DFT results

crystal, space group, case, method, result
Nb2WS4Se2, P3m1, +4.5% equibiaxial strain in (0001), vdW-DF2, average DOS within approximately ±0.2 eV of the Fermi level 0.752 states/eV per atom
MoSi2-type Ti2Pd, I4/mmm, -, r²SCAN, mean Bader atomic volume of palladium 21.6 Å^3
Rh2S3, R-3c, -, r²SCAN, mn* parallel to the (001) plane 1.8 m_0; electron m* (∥ c) 0.85 m_0
LuAg2NaF8, I422, -, r²SCAN, number of 4d electrons per silver atom in filled states 9.3; DOS-weighted average of E − E_VBM over occupied Ag 4d states -2.24 eV; number of 5d electrons per lutetium atom in filled states 0.9; DOS-weighted average of E − E_VBM over occupied Lu 5d states -3.81 eV; number of 4f electrons per lutetium atom in filled states 14; DOS-weighted average of E − E_VBM over occupied Lu 4f states -1.50 eV